Simulation summary

Calculations on A15 Mo₃Ge with r²SCAN yield a density of states N(E) averaged over approximately E_F ± 0.4 eV of 0.485 states/eV per atom. With PBEsol, we obtain for Ti₈Fe₂ZnCd (No. 139) a density of states N(E) averaged over approximately E_F ± 0.4 eV of 0.810 states/eV per atom, a polycrystalline shear modulus in the Voigt-Reuss-Hill approximation of 62.43 GPa, an E_Hill of 162.3 GPa, a largest normal-mode wavenumber at the simulation cell's Brillouin-zone center of 340.7 cm⁻¹, an excess enthalpy over a mechanical mixture of P4/mmm Ti₄FeZn and P4/mmm Ti₄FeCd of 9.631 meV per atom and a VRH Poisson's ratio of 0.300.